Calculated properties

Hf4InAl in P-6m2 by LAK → unit cell volume 128.9 Å³, number of formula units Z 1
HfMoN2 in P-6m2 by PET-OMat-S (machine-learned potential) → unit cell volume (4 atoms) 43.71 Å³
Cu2NCl in P42 by DFT (PBE) → unit cell volume (Z = 4) 269.9 Å³
La2ZnO4 in Pnma by r²SCAN+rVV10 → unit cell volume (28 atoms) 476.3 Å³
Na4Zn3HgAs4 in I-42m by PET-OMat-S (machine-learned potential) → unit cell volume 526.3 Å³, number of atoms in the cell 24
KNaB2O4 in P21/m by HSE06 hybrid DFT → unit cell volume (16 atoms) 223.0 Å³
Li2MnSnS4 in I-42m by DFT-LDA → unit cell volume 327.4 Å³, number of atoms in the cell 16
cubic calcium titanium trioxide by HSE06 hybrid DFT → unit cell volume 56.65 Å³, number of atoms in the cell 5
Mg3CuS4 in P-6m2 by SevenNet-l3i5 (machine-learned potential) → unit cell volume (Z = 1) 162.1 Å³
BaRhSi in P4/nmm by r2SCAN meta-GGA → unit cell volume (Z = 2) 171.5 Å³
FeCu3 in I4/mmm by SevenNet-l3i5 (machine-learned potential) → unit cell volume 96.41 Å³, number of atoms in the cell 8, volume per atom 12.05 Å³
K4HI3 in Pm-3m by DFT-LDA → unit cell volume 298.7 Å³, number of atoms in the cell 8, volume per atom 37.34 Å³
AuAl in P213 by EAM (force field) → unit cell volume 139.9 Å³, number of atoms in the cell 8
MgAgAl in Pnma by r2SCAN meta-GGA → unit cell volume (Z = 4) 219.1 Å³
UAgGa in P63/mmc by DFT (PBEsol) → unit cell volume (6 atoms) 112.2 Å³
Mg15Rh3Cu2Hg in C2/m by r2SCAN meta-GGA → unit cell volume 809.6 Å³, number of formula units Z 2, volume per atom 19.28 Å³